At the r2SCAN-L level, Mg₂SnGeO₆ (C2/m, #12) shows a unit-cell volume of 201.0 Å³ and a number of formula units Z of 2.
According to rev-vdW-DF2, PbSnS₂ (P4mm, #99) (remark: doubtful) has a volume of the unit cell of 101.8 Å³ and a number of atoms in the cell of 4.
According to r2SCAN meta-GGA, VSiC₂ (P-4m2, #115) has a unit cell volume (Z = 1) of 44.43 Å³.
At the r2SCAN meta-GGA level, WCrB₂ (I4₁md, #109) shows a unit cell volume (Z = 4) of 149.4 Å³.
According to PBEsol+D3, AlGa3As4 (Cm) has a volume of the conventional unit cell of 365.4 Å³ and a number of formula units Z of 2.
At the r2SCAN+rVV10 level, LaSiGeNbO₈ (I-4m2, #119) shows a unit cell volume (Z = 2) of 294.7 Å³ and a volume per atom of 12.28 Å³.
At the HSE06 hybrid DFT level, Sr₂LaRuO₆ (P-1, #2) shows a cell volume (10 atoms) of 146.4 Å³.
At the r2SCAN+rVV10 level, InSbTe₃ (R3m, #160) shows a cell volume (hexagonal axes, Z = 3) of 481.8 Å³ and a volume per atom of 32.12 Å³.
At the DFT (PBEsol) level, WPt2Co (Cmcm) shows a volume of the unit cell of 221.6 Å³ and a number of formula units Z of 4.
At the MACE-MPA-0 (machine-learned potential) level, Cs₃BiSbBr₉ (P3m1, #156) shows a conventional cell volume (Z = 1) of 581.7 Å³.
According to r2SCAN+rVV10, Al₂TeSe₄ (I4/m, #87) has a unit cell volume of 361.9 Å³, a number of atoms in the cell of 14 and a volume per atom of 25.85 Å³.
According to r2SCAN meta-GGA, BaSe₂ (C2/c, #15) has a volume of the conventional unit cell of 405.1 Å³, a number of formula units Z of 4 and a volume per atom of 33.76 Å³.